Simulation summary

DFT (LDA) run on YPSe4 in P-1, sheet, 1 layer finished: surface electron affinity (EA) = 4.78 eV
DFT-HSE06 run on monoclinic AgSiF5(1 1 0) surface in No. 15, top layer 2 F, then Si, from the bulk band edges finished: surface electron affinity (EA) = 3.62 eV
DFT-r2SCAN run on orthorhombic MgSi2B12(1 0 1) surface in No. 62, top layer B, then SiB3, Mg, 2 B, 2 B, B, SiB3, Mg, 3 B, Si, B, 2 B, 2 B, 3 B and Si, from the bulk band edges finished: surface electron affinity (EA) = 2.94 eV
DFT-HSE06 run on triclinic C20H26CoF8N4O10(0 0 1) surface in No. 2, top layer half a layer of H, then 2 H (out of FH2), CH (out of CFH) and H, from the bulk band edges finished: surface electron affinity (EA) = 1.28 eV
DFT-r2SCAN run on BaZnOS in Cmcm, (010) surface, ending in S over Ba, from the bulk band edges finished: surface electron affinity (EA) = 3.03 eV
r²SCAN+SOC run on monoclinic YWN3 (yttrium tungsten nitride) in No. 12, (0 1 0) slab, film thickness 7.1 Å finished: surface electron affinity (EA) = 3.57 eV
DFT-HSE06 run on triclinic Cr2XeF10(0 0 1) surface in No. 2, top layer F, then CrF, F, F, Xe and F, from the bulk band edges finished: surface electron affinity (EA) = 6.85 eV